DFT results

According to HSE, C12H10F3N3O [P-1] has a calculated smallest valence-to-conduction band separation at the same k-point of 4.73 eV and a bandgap calculated with spin–orbit coupling (SOC) of 4.74 eV.

According to r²SCAN, AcBa2SbO6 [C2/m, no. 12] has a calculated smallest valence-to-conduction band separation at the same k-point of 4.72 eV and a bandgap calculated with spin–orbit coupling (SOC) of 4.36 eV.

At the HSE level, PuAgCl4 [C2/m, no. 12] shows a calculated smallest valence-to-conduction band separation at the same k-point of 3.26 eV.

At the HSE level, Zn2PN3 [Cmc21, no. 36] shows a calculated smallest valence-to-conduction band separation at the same k-point of 4.97 eV.

At the HSE level, Mg2HF3 [Amm2, no. 38] shows a calculated smallest valence-to-conduction band separation at the same k-point of 7.29 eV and a bandgap calculated with spin–orbit coupling (SOC) of 7.29 eV.

At the HSE level, NpZnCsSe3 [Cmcm, no. 63] shows a calculated smallest valence-to-conduction band separation at the same k-point of 1.78 eV.

At the HSE level, PbSr2F6 [Immm, no. 71] shows a calculated smallest valence-to-conduction band separation at the same k-point of 6.76 eV, a bandgap calculated with spin–orbit coupling (SOC) of 5.86 eV and a calculated SOC-corrected minimum direct gap of 6.27 eV.

At the HSE level, Pu3HgCs2O12 [C2/m, no. 12] shows a calculated smallest valence-to-conduction band separation at the same k-point of 2.61 eV.